1. V13Fe2 in P-1: r2SCAN ρ × λ (worst axis) 10.8 ×10⁻¹⁶ Ω m², spin polarization P of the electric current 39 %
2. orthorhombic Fe$_{13}$Co$_3$ in Amm2, #38: r2SCAN ρ × λ (worst axis) 10.8 ×10⁻¹⁶ Ω m², spin polarization P of the electric current 62 %
3. orthorhombic TaVW$_{14}$ in Cmmm, #65: r2SCAN ρ × λ (worst axis) 11.3 ×10⁻¹⁶ Ω m²
4. Hf3CoIn in P21/m: r2SCAN ρ × λ (worst axis) 50.3 ×10⁻¹⁶ Ω m²